Formula; Symmetry; Functional; Result
monoclinic ThWO4(TeO3); #14; DFT-r2SCAN; "nearest-neighbour W–O distance 1.75 angstrom; nearest-neighbour Te–O distance 1.89 angstrom; nearest-neighbour Th–O distance 2.36 angstrom"
ZrOsGe; P-62m; DFT-r2SCAN; "nearest-neighbour Os–Ge distance 2.52 angstrom; nearest-neighbour Zr–Ge distance 2.78 angstrom"
orthorhombic YAgSe2; #19; DFT-r2SCAN; "nearest-neighbour Ag–Se distance 2.71 angstrom; nearest-neighbour Y–Se distance 2.86 angstrom"
tetragonal Sc4Mg3Ag; #123; DFT-r2SCAN; "nearest-neighbour Sc–Ag distance 2.98 angstrom; nearest-neighbour Sc–Mg distance 3.08 angstrom"
tetragonal Sr2YbCu2O4Cl2; #139; DFT-r2SCAN; "nearest-neighbour Cu–O distance 1.96 angstrom; nearest-neighbour Yb–O distance 2.46 angstrom; nearest-neighbour Sr–O distance 2.63 angstrom; nearest-neighbour Cu–Cl distance 3.01 angstrom"
pyrochlore La2Ir2O7; -; DFT-r2SCAN; "nearest-neighbour Ir–O distance 2.03 angstrom; nearest-neighbour La–O distance 2.27 angstrom"
hexagonal AmIrIn; #189; DFT-r2SCAN; "nearest-neighbour Ir–In distance 2.78 angstrom; nearest-neighbour Am–Ir distance 3.05 angstrom"
trigonal HfTaN; #156; DFT-r2SCAN; "nearest-neighbour Ta–N distance 2.20 angstrom; nearest-neighbour Hf–N distance 2.23 angstrom"
Sr3Ir2Ga4; C2/m; DFT-r2SCAN; "nearest-neighbour Ir–Ga distance 2.46 angstrom; nearest-neighbour Sr–Ga distance 3.23 angstrom"
Chevrel-phase PrMo6Se8; -; DFT-r2SCAN; "nearest-neighbour Mo–Se distance 2.52 angstrom; nearest-neighbour Pr–Se distance 2.91 angstrom"
rhombohedral Ca2ErUO6; #146; r²SCAN+U; "nearest-neighbour U–O distance 2.15 angstrom; nearest-neighbour Er–O distance 2.21 angstrom; nearest-neighbour Ca–O distance 2.32 angstrom"
monoclinic Cs2K2Au2O; #12; DFT-r2SCAN; "nearest-neighbour K–O distance 2.54 angstrom; nearest-neighbour Cs–O distance 2.94 angstrom; nearest-neighbour K–Au distance 3.26 angstrom"
tetragonal Cs2PbZnO4; #82; DFT-r2SCAN; "nearest-neighbour Zn–O distance 1.96 angstrom; nearest-neighbour Pb–O distance 2.08 angstrom; nearest-neighbour Cs–O distance 3.03 angstrom"
tetragonal Sc5BS4; #87; DFT-r2SCAN; "nearest-neighbour Sc–B distance 2.37 angstrom; nearest-neighbour Sc–S distance 2.59 angstrom"
Sc2Fe2CP2; C2/m; DFT-r2SCAN; "nearest-neighbour Fe–C distance 1.76 angstrom; nearest-neighbour Fe–P distance 2.18 angstrom; nearest-neighbour Sc–C distance 2.41 angstrom"
orthorhombic SrCu2Au10; #69; DFT-r2SCAN; "nearest-neighbour Cu–Au distance 2.65 angstrom; closest Au–Au contact distance 2.72 angstrom; nearest-neighbour Sr–Au distance 3.22 angstrom"